DFT results

Task: estimate the MS-B86bl result for MgZr2Au in No. 99.
Answer: conventional cell volume (Z = 1) 84.76 Å³

Q: What does r2SCAN meta-GGA give for Hf2S in No. 164?
A: The conventional cell volume (Z = 1) is 57.93 Å³.

Task: estimate the r2SCAN+D3(BJ) result for MgTi2Cu3 in P4/mmm.
Answer: volume of the unit cell (Z = 1) 85.73 Å³ and volume per atom 14.29 Å³

Q: What does AM05 give for CdTa2O6 in No. 44?
A: The cell volume V (Z = 2) is 231.6 Å³.

Task: estimate the r2SCAN+rVV10 result for ZnScInSe4 in No. 15.
Answer: unit cell volume (Z = 8) 1444 Å³

Q: What does r2SCAN meta-GGA give for Ba2Ir2S5 in No. 29?
A: The unit cell volume (Z = 8) is 1649 Å³ and the volume per atom is 22.90 Å³.

Task: estimate the r2SCAN meta-GGA result for Sc4S4Br in No. 87.
Answer: conventional cell volume (18 atoms) 361.4 Å³ and volume per atom 20.08 Å³

Q: What does r2SCAN meta-GGA give for Na2SrSiO4 in No. 198?
A: The unit cell volume (32 atoms) is 452.8 Å³.

Q: What does r2SCAN meta-GGA give for TmHO in R-3m?
A: The unit cell volume (hexagonal axes) is 213.3 Å³ and the number of atoms in the cell is 18.

Q: What does r2SCAN meta-GGA give for TiAu2 in No. 139?
A: The cell volume V is 101.2 Å³ and the number of atoms in the cell is 6.

Q: What does r2SCAN meta-GGA give for Eu2Cu2In in Immm?
A: The volume of the conventional unit cell (10 atoms) is 233.9 Å³.

Q: What does DFT (PBEsol) give for In3Al2P2As3 in No. 160?
A: The volume of the unit cell (hexagonal axes, 30 atoms) is 746.3 Å³.

Task: estimate the r2SCAN+SOC result for CaAg6Pb2 in P4/mmm.
Answer: volume of the conventional unit cell (Z = 1) 199.2 Å³

Task: estimate the SCAN+rVV10 result for AgO2F in C2221.
Answer: unit cell volume (16 atoms) 199.0 Å³

Q: What does DFT-LDA give for MgSc2Ni in No. 123?
A: The cell volume (4 atoms) is 73.30 Å³ and the volume per atom is 18.33 Å³.

Q: What does r2SCAN+rVV10 give for K2HoBiS4 in No. 10?
A: The cell volume V is 207.7 Å³ and the number of formula units Z is 1.

Q: What does HSE06 hybrid DFT give for MgAgP in No. 129?
A: The volume of the conventional unit cell is 106.2 Å³, the number of formula units Z is 2 and the volume per atom is 17.70 Å³.

Q: What does r2SCAN meta-GGA give for Ge4Se3S in Pmn21?
A: The volume of the unit cell is 368.5 Å³ and the number of formula units Z is 2.

Q: What does DFT-LDA give for α-NiS?
A: The unit-cell volume is 49.34 Å³ and the number of atoms in the cell is 4.

Q: What does r2SCAN+rVV10 give for Hf2AlN MAX phase?
A: The unit cell volume (Z = 2) is 123.8 Å³.

Task: estimate the r2SCAN meta-GGA result for TiMo4 in No. 166.
Answer: cell volume V (hexagonal axes, 15 atoms) 234.3 Å³

Task: estimate the PET-OMat-S (machine-learned potential) result for K2Na2ZrS3Se in Cm.
Answer: unit cell volume 649.2 Å³ and number of formula units Z 2

Q: What does r2SCAN+rVV10 give for Bi2MnSnS6 in P21/c?
A: The unit cell volume (Z = 4) is 918.4 Å³ and the volume per atom is 22.96 Å³.

Q: What does r2SCAN+D4 give for In2GaPSb2 in No. 156?
A: The cell volume V is 177.1 Å³ and the number of formula units Z is 1.

Task: estimate the DFT-LDA result for BaCaZn2Ge2 in No. 44.
Answer: volume of the conventional unit cell 559.1 Å³ and number of atoms in the cell 24

Q: What does optB88-vdW give for Na2CaHfTe4 in No. 10?
A: The conventional cell volume (8 atoms) is 244.8 Å³.

Q: What does r2SCAN meta-GGA give for Ce5Ir4 in No. 62?
A: The unit cell volume is 829.8 Å³, the number of atoms in the cell is 36 and the volume per atom is 23.05 Å³.

Q: What does r2SCAN+rVV10 give for GdAlI in P-3m1?
A: The unit cell volume (6 atoms) is 182.5 Å³.

Task: estimate the r2SCAN meta-GGA result for Pa2GeSi5 in No. 123.
Answer: cell volume V (8 atoms) 140.9 Å³ and volume per atom 17.61 Å³

Task: estimate the rMS-RPBEl result for TaNbAsO7F in No. 38.
Answer: unit cell volume (22 atoms) 254.3 Å³

Q: What does DFT (PBEsol) give for HfTi7S8 in No. 187?
A: The unit cell volume is 234.9 Å³, the number of formula units Z is 1 and the volume per atom is 14.68 Å³.

Task: estimate the r2SCAN meta-GGA result for W2AlSi3 in No. 99.
Answer: volume of the conventional unit cell (Z = 1) 82.92 Å³